Simulation summary

Crystal, Space group, Case, Method, Result
ScPt2Cd, P4/mmm, on the lattice of ScPt2Zn, PBEsol+SOC, density of states N(E) averaged over approximately E_F ± 0.2 eV 0.249 states/eV per atom; average band velocity magnitude at E_F 7.657 10⁵ m/s
ordered AgGa0.5Al0.5S2, I-4, -, "the study of doping limits (r2SCAN+rVV10, against HSE06's band edges)", E_CBM − E_pin for n-type doping 0.97 eV; p-type Fermi-level pinning energy above the valence-band maximum -0.04 eV
PtAgPS2, P21/c, -, DFT-HSE06, volume 20.9 Å³/atom
ordered Mn2Ga0.5Al0.5, P-1, -, DFT-r2SCAN, calculated E_gap 0.00 eV
MgCrVP2O8F2, P-1, at 600 K, r2SCAN+U, median mean free path of heat-carrying phonons 5.2 nm; median phonon group velocity (heat-carrying modes) 3.5 km/s; median heat-carrier lifetime 1.6 ps
monolayer BiClTe stacked on monolayer HfNCl, -, -, r2SCAN+rVV10, interlayer binding energy per unit area 11.43 meV/Å²; d_int 3.589 Å; interface dipole (ID) 0.076 eV
Bi2Te3, R-3m, -, "AMSET without the carriers' screening of phonons (r2SCAN's bands fitted to HSE06's, with spin-orbit coupling)", "S (AMSET, p = 10¹⁹ cm⁻³, T = 600 K) 182 μV/K; inverse hole lifetime due to polar phonons in the impurity-free crystal at 600 K 84.5 per ps; fraction of hole scattering due to polar phonons in the pure crystal at 600 K 68 %; electrical conductivity σ computed with AMSET for 10¹⁹ cm⁻³ hole doping at 600 K 239 S/cm"
AlCuRu, I4mm, -, DFT-HSE06, volume 13.1 Å³/atom
Co2HgS4, Fd-3m, -, DFT-r2SCAN, electron density-of-states effective mass 1.8 mₑ; effective density of states in the conduction band at 300 K 6.2e+19 per cm³; CB1–CB2 separation 0.00 eV; m_h* 3.2 mₑ; hole density-of-states effective mass 7.6 mₑ; effective density of states in the valence band at 300 K 5.3e+20 per cm³
TaK3S4, I-43m, -, DFT-PBEsol, lowest optical phonon frequency at Γ (imaginary shown as negative) 51.07 cm^-1; direction-averaged optical dielectric constant 3.921; direction-averaged n(0) 1.980; double refraction (n_e − n_o) 0.000
thortveitite (Sc2Si2O7), C2/m, Sc 2p3/2 core level, DFT-HSE06, BE relative to the VBM 398.44 eV
ZrScN2, P4/mmm, -, DFT-r2SCAN, energy released on reaction with solid Cu 0.00 eV per Cu atom; first-step mass gain due to Cu uptake 0.0 %